Computed values

[PET-OMAD-S (machine-learned potential)] Sc3GaAl2N6 [P-3m1, trigonal]: lowest Γ-point phonon frequency excluding acoustic modes (imaginary reported as negative) = 95.42 cm^-1, isotropically averaged linear thermal expansion coefficient (TEC) at 300 K = 7.811 10⁻⁶/K, mode-averaged Grüneisen parameter at T = 300 K = 1.675, isobaric heat capacity at 300 K = 226.2 J/(mol K), third-law entropy at 298.15 K = 195.6 J/(mol K)
[DFT (PBEsol)] sinoite (Si2N2O): lowest Γ-point phonon frequency excluding acoustic modes (imaginary reported as negative) = 178.7 cm^-1, isotropically averaged linear thermal expansion coefficient (TEC) at 300 K = 1.438 10⁻⁶/K, mode-averaged Grüneisen parameter at T = 300 K = 0.279, isobaric heat capacity at 300 K = 69.65 J/(mol K), third-law entropy at 298.15 K = 53.95 J/(mol K) [experiment: linear thermal expansion coefficient 4.3 10⁻⁶/K (ceramic, 298 to 1273 K), standard entropy 44.26 J/(mol K) (sinoite, 298.15 K)]
[DFT (PBEsol)] Ga2AlBN4 [P-42m, tetragonal]: lowest Γ-point phonon frequency excluding acoustic modes (imaginary reported as negative) = 199.7 cm^-1, average high-frequency dielectric constant = 5.501, isotropically averaged linear thermal expansion coefficient (TEC) at 300 K = 3.574 10⁻⁶/K, mode-averaged Grüneisen parameter at T = 300 K = 0.904, isobaric heat capacity at 300 K = 124.00 J/(mol K), third-law entropy at 298.15 K = 94.64 J/(mol K)
[PET-OMAD-S (machine-learned potential)] Sc2AlN3 [P2_1/m, monoclinic]: lowest Γ-point phonon frequency excluding acoustic modes (imaginary reported as negative) = 173.9 cm^-1, isotropically averaged linear thermal expansion coefficient (TEC) at 300 K = 8.453 10⁻⁶/K, mode-averaged Grüneisen parameter at T = 300 K = 1.832, isobaric heat capacity at 300 K = 111.42 J/(mol K), third-law entropy at 298.15 K = 87.00 J/(mol K)
[r2SCAN meta-GGA] NbAl [P-6m2, hexagonal]: lowest Γ-point phonon frequency excluding acoustic modes (imaginary reported as negative) = 177.4 cm^-1, isotropically averaged linear thermal expansion coefficient (TEC) at 300 K = 6.904 10⁻⁶/K, CTE perpendicular to c at 300 K = 7.556 10⁻⁶/K, linear thermal expansivity along c at 300 K = 5.601 10⁻⁶/K, mode-averaged Grüneisen parameter at T = 300 K = 1.366, isobaric heat capacity at 300 K = 46.68 J/(mol K)
[DFT (PBEsol)] K3Cu3P2 [R-3m]: lowest Γ-point phonon frequency excluding acoustic modes (imaginary reported as negative) = 81.10 cm^-1, isotropically averaged linear thermal expansion coefficient (TEC) at 300 K = 28.41 10⁻⁶/K, CTE perpendicular to c at 300 K = 38.56 10⁻⁶/K, linear thermal expansivity along c at 300 K = 8.112 10⁻⁶/K, mode-averaged Grüneisen parameter at T = 300 K = 1.481, isobaric heat capacity at 300 K = 194.80 J/(mol K)
[DFT (PBEsol)] ScAgS2 [P-42_1m, tetragonal]: lowest Γ-point phonon frequency excluding acoustic modes (imaginary reported as negative) = 52.95 cm^-1, isotropically averaged linear thermal expansion coefficient (TEC) at 300 K = 14.01 10⁻⁶/K, CTE perpendicular to c at 300 K = 26.30 10⁻⁶/K, linear thermal expansivity along c at 300 K = -10.59 10⁻⁶/K, mode-averaged Grüneisen parameter at T = 300 K = 1.633, isobaric heat capacity at 300 K = 94.20 J/(mol K)
[PET-OMAD-S (machine-learned potential)] CuCdInS3 [Cm]: lowest Γ-point phonon frequency excluding acoustic modes (imaginary reported as negative) = 52.11 cm^-1, isotropically averaged linear thermal expansion coefficient (TEC) at 300 K = 5.664 10⁻⁶/K, mode-averaged Grüneisen parameter at T = 300 K = 0.660, isobaric heat capacity at 300 K = 138.48 J/(mol K), third-law entropy at 298.15 K = 210.60 J/(mol K)
[PET-OMAD-S (machine-learned potential)] MoP [P-6m2, hexagonal]: lowest Γ-point phonon frequency excluding acoustic modes (imaginary reported as negative) = 394.6 cm^-1, isotropically averaged linear thermal expansion coefficient (TEC) at 300 K = 6.389 10⁻⁶/K, CTE perpendicular to c at 300 K = 8.634 10⁻⁶/K, linear thermal expansivity along c at 300 K = 1.900 10⁻⁶/K, mode-averaged Grüneisen parameter at T = 300 K = 1.621, isobaric heat capacity at 300 K = 42.66 J/(mol K)
[r2SCAN meta-GGA] Ga2Te3 [Imm2, orthorhombic]: lowest Γ-point phonon frequency excluding acoustic modes (imaginary reported as negative) = 31.48 cm^-1, isotropically averaged linear thermal expansion coefficient (TEC) at 300 K = 10.28 10⁻⁶/K, mode-averaged Grüneisen parameter at T = 300 K = 0.640, isobaric heat capacity at 300 K = 120.80 J/(mol K), third-law entropy at 298.15 K = 212.85 J/(mol K) [experiment: Ga2Te3 (F-43m): linear thermal expansion coefficient 8.3 10⁻⁶/K (300 K), heat capacity 129.58 J/(mol K) (298 K); Ga2Te3 (cubic, F-43m): standard entropy 213.4 J/(mol K) (298 K)]
[r2SCAN meta-GGA] ordered Ta0.5Nb0.5AsP [Cm, monoclinic]: lowest Γ-point phonon frequency excluding acoustic modes (imaginary reported as negative) = 144.3 cm^-1, isotropically averaged linear thermal expansion coefficient (TEC) at 300 K = 6.137 10⁻⁶/K, mode-averaged Grüneisen parameter at T = 300 K = 1.276, isobaric heat capacity at 300 K = 67.62 J/(mol K), third-law entropy at 298.15 K = 76.92 J/(mol K)
[r2SCAN meta-GGA] YSc4InN6 [P-3m1, trigonal]: lowest Γ-point phonon frequency excluding acoustic modes (imaginary reported as negative) = 83.31 cm^-1, isotropically averaged linear thermal expansion coefficient (TEC) at 300 K = 8.523 10⁻⁶/K, mode-averaged Grüneisen parameter at T = 300 K = 1.895, isobaric heat capacity at 300 K = 239.5 J/(mol K), third-law entropy at 298.15 K = 225.8 J/(mol K)
[DFT (PBEsol)] ScVO4 [Cmcm, orthorhombic]: lowest Γ-point phonon frequency excluding acoustic modes (imaginary reported as negative) = 131.3 cm^-1, isotropically averaged linear thermal expansion coefficient (TEC) at 300 K = 5.036 10⁻⁶/K, mode-averaged Grüneisen parameter at T = 300 K = 0.522, isobaric heat capacity at 300 K = 110.16 J/(mol K), third-law entropy at 298.15 K = 107.94 J/(mol K), average high-frequency dielectric constant = 4.508 [experiment: ScVO4 (zircon, I41/amd): linear thermal expansion coefficient 4.05 10⁻⁶/K (along a, 293 to 1473 K, high-temperature XRD)]
[r2SCAN meta-GGA] Mg2Cd3Se5 [I-4m2]: lowest Γ-point phonon frequency excluding acoustic modes (imaginary reported as negative) = 36.66 cm^-1, mode-averaged Grüneisen parameter at T = 300 K = 0.444, isobaric heat capacity at 300 K = 236.6 J/(mol K), third-law entropy at 298.15 K = 393.0 J/(mol K)
[PET-OMAD-S (machine-learned potential)] NiSi [Pmmn, orthorhombic]: lowest Γ-point phonon frequency excluding acoustic modes (imaginary reported as negative) = 181.8 cm^-1, isotropically averaged linear thermal expansion coefficient (TEC) at 300 K = 13.99 10⁻⁶/K, mode-averaged Grüneisen parameter at T = 300 K = 2.230, isobaric heat capacity at 300 K = 44.98 J/(mol K), third-law entropy at 298.15 K = 47.96 J/(mol K) [experiment: NiSi (Pnma): linear thermal expansion coefficient 12 10⁻⁶/K (approximate average for polycrystalline thin film), heat capacity 10.9 cal/(mol K) (293 K), standard entropy 44.4 J/(mol K) (298 K)]
[r2SCAN meta-GGA] SiSn3O8 [C2/m]: lowest Γ-point phonon frequency excluding acoustic modes (imaginary reported as negative) = 124.5 cm^-1, isotropically averaged linear thermal expansion coefficient (TEC) at 300 K = 4.177 10⁻⁶/K, mode-averaged Grüneisen parameter at T = 300 K = 1.026, isobaric heat capacity at 300 K = 211.0 J/(mol K), third-law entropy at 298.15 K = 181.7 J/(mol K)